Calculated properties

| Formula | Space group | System | Method | Remark | Result | measured |
|---|---|---|---|---|---|---|
| LiAgGa2S4 | I-42m | biaxial ε∥ = +2.4%, (001) plane | r²SCAN | - | softest optical mode frequency at q = 0 (negative if unstable) 61.47 cm^-1 | - |
| Zr2PON | P-3m1 | - | r²SCAN+rVV10 | - | total magnetic moment per atom 0.0 Bohr magnetons per atom | - |
| Ba2CuSi | R3m | - | r²SCAN+rVV10 | metallic, and in good metals electrons carry most of the heat | charge-carrier thermal conductivity LσT at 300 K calculated with r²SCAN 14 W/(m·K); K/μ 2.12; vl 2.25 km/s; shear wave velocity 1.21 km/s; average elastic wave velocity vm 1.35 km/s; Debye temperature 122 K; minimum phonon thermal conductivity 0.24 W/(m·K) | - |
| Hf2SiC | P63/mmc | on the lattice of Hf2SiN | BEEF-vdW | - | softest optical mode frequency at q = 0 (negative if unstable) 68.37 cm^-1 | - |
| YPdZn | P-62m | - | r²SCAN | - | 4d-projected electron count per Y site in the occupied bands 2.2; barycentre of the filled part of the Y 4d band referenced to the Fermi energy -2.36 eV; 4d-projected electron count per Pd site in the occupied bands 9.4; barycentre of the filled part of the Pd 4d band referenced to the Fermi energy -3.54 eV; 3d-projected electron count per Zn site in the occupied bands 10; barycentre of the filled part of the Zn 3d band referenced to the Fermi energy -7.27 eV | - |
| BSiZrOx glass (B:Si:Zr = 46:31:23) | - | - | r²SCAN | a learned potential made the glass | DC dielectric constant 6.422 | - |
| Zr4CuP | P4/mcc | - | r²SCAN | - | ρλ figure of merit along the worst transport axis 22.0 ×10⁻¹⁶ Ω m² | - |
| Y3Ru | Pnma | neutral vacant Ru site (VRu), Ru-rich conditions | r²SCAN | - | energy of formation with atoms fixed at their unrelaxed positions 1.94 eV; change in total magnetic moment 0.0 μ_B | - |
| Ti6MoSb2 | P-62m | - | r²SCAN | - | modulus of rigidity 38.0 GPa; Young's modulus (Y) 103 GPa; Poisson's ratio (μ) 0.36; theoretical density 6.37 g/cm³; bulk modulus B 121 GPa; Ranganathan–Ostoja-Starzewski anisotropy index 1.7 | - |
| lithium tantalate | Pnma | 3 GPa | HSE06+BSE | - | lowest direct exciton binding energy 0.538 eV; index of refraction n at a wavelength of 589 nm accounting for electron-hole attraction 2.223 | LiTaO3 (R3c) at ambient pressure: refractive index = 2.175 (single crystal, at 589 nm) |
| Y3Au7Si4 | C2/m | - | r²SCAN | - | CIE L* 79; CIE 1976 a* coordinate -1; CIELAB b* 2; metric chroma C*ab 2 | - |
| CdBeTe2 | Cm | - | r²SCAN + SOC | - | σ/τ (undoped, 900 K) 3.5e-05 ×10¹⁸ per Ω m s | - |
| FeRuO4 | P2_1/c | - | r²SCAN+U | - | band gap pressure coefficient -17.9 meV/GPa; calculated V(dE_g/dV) 3.78 eV; calculated dE_g^dir/d ln V 5.00 eV; logarithmic volume derivative of the magnetic moment 0.51; bulk modulus B 210 GPa | - |
| W2CrFe3 | R-3m | - | r²SCAN + SOC | - | orbital magnetic moment of iron with spins along c 0.101 μ_B; orbital moment of Fe for a-axis magnetisation 0.105 μ_B | - |
| SiSeS | P2_1/c | P at the Se position (PSe) | the study of a defect (r²SCAN+rVV10, against HSE06's band edges) | - | E_form (mid-gap Fermi level, growth conditions favoring the defect) 1.19 eV | - |
| La2RuSi | R3m | - | r²SCAN+rVV10 | - | net magnetization 0.019 T; spin polarization P at the Fermi energy 23 % | - |
| Cr4Mg | I4/m | - | GGA-PBEsol | - | softest optical mode frequency at q = 0 (negative if unstable) 180.4 cm^-1 | - |
| KTlF4 | P3_1 | - | r²SCAN | - | elastic tensor component C11 89.7 GPa; elastic tensor component C12 42.8 GPa; elastic tensor component C13 36.6 GPa; elastic tensor component C33 86.5 GPa; elastic tensor component C44 18.2 GPa; elastic tensor component C14 2.6 GPa | - |
| CsNa2SbS4 | I-42m | - | r²SCAN+rVV10 | - | principal EFG component Vzz at the S site 19.3 ×10²¹ V/m²; EFG asymmetry (S) 0.09; absolute value of the nuclear quadrupole coupling constant of sulfur 32.4 MHz; highest nuclear quadrupole resonance frequency of sulfur 16.2 MHz | - |
| Ni0.125Zn0.875TiO3 | R-3 | random alloy | r²SCAN+U | - | mean abs. μ_spin in Ni spheres 1.70 μ_B | - |
| FeSeS | Pmn2_1 | for T = 600 K | r²SCAN | - | frequency at which the normalised accumulated lattice thermal conductivity reaches 50% 119 cm^-1; frequency at which the normalised accumulated lattice thermal conductivity reaches 90% 240 cm^-1 | - |
| Zn3Sn | P-1 | - | r²SCAN | - | volume-specific absorption cross-section σ_abs/V of a small sphere in H₂O (400–700 nm) 8.3 μm²/μm³; volume-specific absorption cross-section σ_abs/V of a small sphere in H₂O (700–1350 nm) 3.0 μm²/μm³ | - |
| tristrontium silicate | P-43m | - | HSE | - | theoretical density 4.319 g/cm³; mean NN distance 2.046 Å; a-axis lattice constant 5.224 Å; mean distance between the strontium site and the 6 closest atoms 2.565 Å | - |
| RbNa2PS4 | P-42_1c | - | r²SCAN+rVV10 | - | distance between the nearest phosphorus and sulfur atoms 2.05 Å; distance between the nearest sodium and sulfur atoms 2.82 Å; distance between the nearest rubidium and sulfur atoms 3.34 Å | - |
| monoclinic zirconia | - | Ca–F complex (CaZr–FO) | HSE | - | metastable (0/−) thermodynamic transition level above the valence band edge 0.69 eV; metastable (0/−) thermodynamic transition level below the conduction band edge 4.51 eV | - |
| calcium selenite | P2_1/c | - | HSE | - | calculated energy gap 5.7 eV | - |
| CsLaMgBr6 | P-31c | - | r²SCAN+rVV10 | - | distance between the nearest magnesium and bromine atoms 2.69 Å; distance between the nearest lanthanum and bromine atoms 2.94 Å; distance between the nearest cesium and bromine atoms 3.56 Å | - |
| ZrSiC2 | P3m1 | +0.75% biaxial strain in the (0001) plane | r²SCAN | - | a-axis lattice constant 3.380 Å; c-axis length 27.29 Å; theoretical density 4.406 g/cm³; mean NN distance 1.968 Å; distance from silicon to the closest atom in its first coordination shell 1.841 Å; distance from Si to its farthest first-shell neighbor 2.031 Å | - |
| MgPt3Zn2 | Cmmm | - | r²SCAN | - | 5d-projected local density of states at the Fermi level per eV per platinum atom 0.17; 3d-projected local density of states at the Fermi level per eV per zinc atom 0.008 | - |
| Tl4As2O7 | P-3m1 | - | DD-r²SCANH with spin-orbit coupling | - | calculated energy gap 3.8 eV | - |
| ordered AgAlSe0.5S1.5 | C2 | vacant S site (VS), on the 4c site with fractional coordinates (0.25, 0.27, 0.7) | r²SCAN with HSE06 band edges | - | E_ZPL (hole capture, initial charge -1) 2.50 eV; relaxation energy E_rel (hole capture, initial charge -1) 0.35 eV; avg. phonon energy (h⁺ capture at q = -1) 28 meV; lower limit on the Huang–Rhys factor for hole capture by a center of charge -1 12.7; classical energy barrier for hole capture by multiphonon emission at charge -1 3.26 eV; PL peak position for radiative hole capture by the -1 charge state 2.15 eV | - |
| ZrNb3In2C2 | P3m1 | - | r²SCAN | - | cell volume per atom 16 A^3/atom | - |